{"compound": "C₁₀H₁₂I₈N₂Te", "space_group": "C2/c", "method": "hybrid DFT (HSE06)", "calculated energy band gap [eV]": 1.53}
{"compound": "ordered Hf₀.₅Zr₀.₅Fe₂", "space_group": "F4̄3m", "system": "ε_[001] = +1%, uniaxial", "method": "PBEsol+DMFT", "calculated energy band gap [eV]": 0.00}
{"compound": "Bi₂CaCdCs₂", "space_group": "P4̄m2", "method": "hybrid DFT (HSE06)", "calculated energy band gap [eV]": 0.71}
{"compound": "MgAgGaSe3", "space_group": "Cm", "method": "hybrid DFT (HSE06)", "calculated energy band gap [eV]": 1.28}
{"compound": "V2FeNi5", "space_group": "Cmmm", "system": "on the lattice of V2FePt5", "method": "PBEsol+DMFT", "calculated energy band gap [eV]": 0.00}
{"compound": "BaMo₆Se₈", "space_group": "R3̄", "method": "hybrid DFT (HSE06)", "calculated energy band gap [eV]": 0.00, "experimental value": "band gap = 0 eV (Chevrel, a metal, no gap)"}
{"compound": "As₂Bi₂Hf₃Sc", "space_group": "P3m1", "method": "WC", "calculated energy band gap [eV]": 0.00}
{"compound": "CsTlHgS2", "space_group": "P2/c", "method": "DSH+SOC", "calculated energy band gap [eV]": 2.77}
{"compound": "FeMg₆O₈", "space_group": "Fm3̄m", "method": "hybrid DFT (HSE06)", "calculated energy band gap [eV]": 3.39}
{"compound": "LiO₁₀V₄", "space_group": "P1", "method": "hybrid DFT (HSE06)", "calculated energy band gap [eV]": 2.07}
{"compound": "MgZn11Ga", "space_group": "C2/m", "method": "DFT (r2SCAN)", "calculated energy band gap [eV]": 0.00}
{"compound": "ErFe3B2", "space_group": "P6/mmm", "method": "DFT (r2SCAN)", "remark": "4f levels left out", "calculated energy band gap [eV]": 0.00}
{"compound": "CeCoF₈Li₂", "space_group": "Cmmm", "method": "hybrid DFT (HSE06)", "calculated energy band gap [eV]": 1.70}
{"compound": "Pd₂Y₃Zn", "space_group": "P4/mmm", "method": "hybrid DFT (HSE06)", "calculated energy band gap [eV]": 0.00}
{"compound": "IrGe2", "space_group": "Pnnm", "method": "HISS", "calculated energy band gap [eV]": 0.00}
{"compound": "Cd₃Se₇Zn₄", "space_group": "R3m", "system": "+2% (0001) biaxial strain, out-of-plane dimension fixed", "method": "hybrid DFT (HSE06)", "calculated energy band gap [eV]": 1.66}
{"compound": "CdHg₂S₃", "space_group": "C2", "method": "hybrid DFT (HSE06)", "calculated energy band gap [eV]": 2.45}
{"compound": "C₆N₆PtRb₂", "space_group": "P3̄1m", "method": "DFT (PBEsol)", "calculated energy band gap [eV]": 5.77}
{"compound": "Cu₂Te₃", "space_group": "R3̄m", "method": "hybrid DFT (HSE06)", "calculated energy band gap [eV]": 0.00}
{"compound": "C₃Co₃Nb₂V₄", "space_group": "C2/c", "method": "DFT (r2SCAN)", "calculated energy band gap [eV]": 0.00}
{"compound": "ordered AlSe₀.₇₅S₀.₂₅", "space_group": "P6₃mc", "method": "r2SCAN+rVV10", "calculated energy band gap [eV]": 1.51}
{"compound": "AlIn₂Sb₃", "space_group": "Imm2", "method": "DFT (r2SCAN)", "calculated energy band gap [eV]": 0.63}
{"compound": "Cs₂F₅Ni", "space_group": "P4/mmm", "method": "r2SCAN+U", "calculated energy band gap [eV]": 1.90}
{"compound": "GaGeMn", "space_group": "P4/nmm", "system": "+1.5% shear deformation between [110] and [001]", "method": "DFT-LDA", "calculated energy band gap [eV]": 0.00}